Calculated properties

orthorhombic SiSe2 [Ibam], As on Se's site / r2SCAN+rVV10 with HSE06 band edges / unpaired electrons (charge +1) 0.00 / unpaired electrons (charge 0) 1 / unpaired electrons (charge -1) 0.00
Sn2O(CN2) [Pccn], In on Sn's site / r2SCAN with HSE06 band edges (remark: further charges may be stable) / unpaired electrons (charge 0) 1 / unpaired electrons (charge -1) 0.00
BeGeAs2 [I-42d], germanium monovacancy / r2SCAN with HSE06 band edges (remark: further charges may be stable) / unpaired electrons (charge +1) 1 / unpaired electrons (charge 0) 0.00 / unpaired electrons (charge -3) 1
M'-LuTaO4 [P2/c], Mg on Lu's site / r2SCAN with HSE06 band edges (remark: further charges may be stable) / unpaired electrons (charge 0) 1 / unpaired electrons (charge -1) 0.00
scheelite-type KTcO4, strontium substitutional on potassium / r2SCAN with HSE06 band edges (remark: further charges may be stable; Its formation energy is below zero at every Fermi level, so either the crystal takes up this defect in bulk, or a competing phase that would limit it isn't listed) / unpaired electrons (charge +1) 0.00 / unpaired electrons (charge 0) 1
Sr2GaAlSe5 [Cmc21], selenium monovacancy, 4a (0, 0.28, 0.02) / r2SCAN+rVV10 with HSE06 band edges / unpaired electrons (charge +2) 0.00 / unpaired electrons (charge +1) 1 / unpaired electrons (charge 0) 0.00
Ca2AgBiS4 [Fmm2], lithium substitutional on calcium / r2SCAN with HSE06 band edges (remark: further charges may be stable) / unpaired electrons (charge 0) 1 / unpaired electrons (charge -1) 0.00
CaSi2O5 [P-1], calcium self-interstitial / r2SCAN with HSE06 band edges (remark: further charges may be stable) / unpaired electrons (charge +2) 0.00 / unpaired electrons (charge +1) 1 / unpaired electrons (charge 0) 0.00
Ca3Al3NbSi2O14 [P321], titanium substitutional on aluminum / r2SCAN with HSE06 band edges / unpaired electrons (charge +1) 0.00 / unpaired electrons (charge 0) 1
9R perovskite BaSiO3, cobalt substitutional on silicon, Wyckoff position 6c at (0, 0, 0.38) / r2SCAN with HSE06 band edges (remark: Its formation energy is below zero at every Fermi level, so either the crystal takes up this defect in bulk, or a competing phase that would limit it isn't listed) / unpaired electrons (charge 0) 1 / unpaired electrons (charge -1) 0.00 / unpaired electrons (charge -2) 3 / unpaired electrons (charge -3) 2
Al4(P2S6)3 [C2], sulfur monovacancy, Wyckoff position 4c at (0.08, 0.02, 0.76) / r2SCAN+rVV10 with HSE06 band edges (remark: further charges may be stable) / unpaired electrons (charge +1) 1 / unpaired electrons (charge 0) 0.00
chalcopyrite MgSnP2, tin on the phosphorus site / r2SCAN with HSE06 band edges / unpaired electrons (charge 0) 1 / unpaired electrons (charge -1) 0.00
In2TiO5 [Pnma], titanium monovacancy / r2SCAN with HSE06 band edges / unpaired electrons (charge +4) 0.00 / unpaired electrons (charge +3) 1 / unpaired electrons (charge +2) 0.00 / unpaired electrons (charge +1) 1 / unpaired electrons (charge 0) 2 / unpaired electrons (charge -1) 1
β-Ge3N4 [P63/m], As on Ge's site / r2SCAN with HSE06 band edges / unpaired electrons (charge +1) 0.00 / unpaired electrons (charge 0) 1 / unpaired electrons (charge -1) 0.00
δ-SrSiO3, phosphorus substitutional on silicon, 2i Wyckoff site with reduced coordinates (0.27, 0.77, 0.98) / r2SCAN with HSE06 band edges / unpaired electrons (charge +1) 0.00 / unpaired electrons (charge 0) 1 / unpaired electrons (charge -1) 0.00
SrLuCuS3 [Cmcm], sulfur monovacancy, crystallographic site 8f, atomic coordinates (0, 0.37, 0.56) / r2SCAN with HSE06 band edges (remark: further charges may be stable) / unpaired electrons (charge +2) 0.00 / unpaired electrons (charge +1) 1 / unpaired electrons (charge 0) 0.00